Computed values

r2SCAN meta-GGA predicts that TaN (I41md) (no spin) has a theoretical density of 15.02 g cm⁻³ and an energy of cohesion of 7.67 eV/atom. When TaN (hexagonal, P-62m) is measured, the cohesive energy is 7.8 eV per atom (atomization enthalpy at 298 K, thermochemical cycle). When TaN (phase not stated) is measured, the density is 13.8 g/cm³ (given as specific gravity).
r2SCAN meta-GGA predicts that Ta3W2Ge3C (P63/mcm) has a theoretical density of 14.42 g cm⁻³, a formation energy with respect to competing phases of 86 meV/atom, an energy of cohesion of 6.79 eV/atom and a density of states at the Fermi level of 0.46 per eV per atom.
r2SCAN meta-GGA predicts that BaIrGe3 (I4mm) has a theoretical density of 8.53 g cm⁻³, a formation energy with respect to competing phases of -20 meV/atom, an energy of cohesion of 4.72 eV/atom and a density of states at the Fermi level of 0.34 per eV per atom.
r2SCAN meta-GGA predicts that delafossite CuRhO₂ (#166) has a theoretical density of 7.04 g cm⁻³, a formation energy with respect to competing phases of -36 meV/atom and an energy of cohesion of 4.56 eV/atom.
r²SCAN+rVV10 gives PdPtAg₂Cd₄ (#123) a theoretical density of 11.44 g cm⁻³, a formation energy with respect to competing phases of 20 meV/atom, an energy of cohesion of 3.03 eV/atom and a density of states at the Fermi level of 0.31 per eV per atom.
r²SCAN+rVV10 gives Cs2ThI6 (Fm-3m) a theoretical density of 4.91 g cm⁻³, a formation energy with respect to competing phases of -60 meV/atom and an energy of cohesion of 3.50 eV/atom.
r2SCAN meta-GGA predicts that BaNiO₂ (#63) has a theoretical density of 5.46 g cm⁻³ and an energy of cohesion of 5.11 eV/atom.
r2SCAN meta-GGA predicts that Pd₆Tl₂B (#123) has a theoretical density of 12.36 g cm⁻³, a formation energy with respect to competing phases of 54 meV/atom, an energy of cohesion of 4.14 eV/atom and a density of states at the Fermi level of 0.37 per eV per atom.